## LaFeO3 (P4/mbm)
MACE-MPA-0 (machine-learned potential) results
unit cell volume: 124.9 Å³
number of formula units Z: 2

## Sc₂PtSn (Fm3̄m)
r²SCAN results
unit cell volume: 321.0 Å³
number of formula units Z: 4

## MgZn₃Se₂Te₂ (Cmm2)
GGA-PBEsol results
unit cell volume: 417.3 Å³
number of formula units Z: 2
volume per atom: 26.08 Å³

## KNpO₃ (Pm3̄m)
r²SCAN results
unit cell volume: 78.30 Å³
number of formula units Z: 1

## TiCo2CuAl2 (Amm2)
r²SCAN results
unit cell volume: 147.6 Å³
number of formula units Z: 2

## Cd₂Mg₃S₂Te₃ (R3m)
HSE results
unit cell volume (hexagonal axes, 30 atoms): 900.4 Å³

## D1a WNi₄
r²SCAN results
unit cell volume (Z = 2): 113.6 Å³

## pentatungsten trisilicide (W₅Si₃) (I4/mcm)
HSE results
unit cell volume (32 atoms): 454.5 Å³

## ZrAg₄ (I4/m)
rVV10 results
unit cell volume (10 atoms): 187.7 Å³

## Ba2Bi2O2Te3 (C2/m)
r²SCAN results
unit cell volume (18 atoms): 554.4 Å³

## Pd2Ag5Au5 (C2/m)
r²SCAN results
unit cell volume: 406.1 Å³
number of atoms in the cell: 24
volume per atom: 16.92 Å³

## ScReGe₂ (Pbam)
r²SCAN results
unit cell volume: 796.3 Å³
number of formula units Z: 12